Simulation summary

Task: estimate the r2SCAN+rVV10 result for monoclinic KGaCr$_2$O$_8$ (C2/m, no. 12).
Answer: unit cell volume (24 atoms) 341.8 Å³

Q: What does r2SCAN+rVV10 give for rhombohedral FrCmSe$_2$ (R$\bar{3}$m, no. 166)?
A: The unit cell volume (hexagonal axes, 12 atoms) is 409.6 Å³.

Task: estimate the DFT-r2SCAN result for trigonal Ti$_2$HgN (P$\bar{3}$m1, no. 164).
Answer: unit cell volume 115.0 Å³ and number of formula units Z 2

Task: estimate the DFT-r2SCAN result for monoclinic Mo$_4$Al$_{17}$ (C2/c, no. 15).
Answer: unit cell volume (Z = 4) 1276 Å³ and volume per atom 15.19 Å³